Calculated properties

Within r²SCAN+U, a Co3AsO8(001) slab (C2/m) (half a plane of As termination above 3 O) is found to have a position of filled surface states above the valence band edge of 0.10 eV, an energy separation of unfilled surface states below the conduction-band bottom of 0.38 eV and a mean in-plane tensile surface stress of 0.0 N/m.
Within DFT (r2SCAN), a SrBi2Ta2O9(100) slab (Aea2) (half a plane of O termination above SrBi2Ta2O3) is found to have a position of filled surface states above the valence band edge of 0.23 eV and a mean in-plane tensile surface stress of 0.0 N/m.
Within r²SCAN+U, the (201) surface of Mn4OF6 (P42/nmc) (ending in 3 F over O, 3 F and 4 Mn) is found to have a position of filled surface states above the valence band edge of 0.13 eV and a mean in-plane tensile surface stress of 1.8 N/m.
a PtAsP(100) slab (P213) (AsP termination above Pt) was studied in DFT (r2SCAN), where its position of filled surface states above the valence band edge equals 0.30 eV, its energy separation of unfilled surface states below the conduction-band bottom equals 0.38 eV and its mean in-plane tensile surface stress equals -0.9 N/m.
a Cs2CrH4F10(011) slab (P21/c) (HF (out of CsH2F) termination above HF2, CsH (out of CsH2F) and F) was studied in r²SCAN+U, where its position of filled surface states above the valence band edge equals 0.19 eV and its mean in-plane tensile surface stress equals 0.1 N/m.
Within r²SCAN+rVV10, a chalcostibite CuSbS2(001) slab (Pnma) (Sb termination above S) is found to have a position of filled surface states above the valence band edge of 0.11 eV, an energy separation of unfilled surface states below the conduction-band bottom of 0.10 eV and a mean in-plane tensile surface stress of 0.1 N/m.
Within DFT (r2SCAN), a SrSiTeO6(11-22) slab (P312) (O termination above O) is found to have a position of filled surface states above the valence band edge of 0.97 eV, an energy separation of unfilled surface states below the conduction-band bottom of 0.85 eV and a mean in-plane tensile surface stress of 1.1 N/m.
Within r²SCAN+rVV10, the (10-2) surface of C14H20CoCuN4O12 (P-1) (ending in half a plane of H2O2 over H) is found to have a position of filled surface states above the valence band edge of 0.31 eV and a mean in-plane tensile surface stress of 0.2 N/m.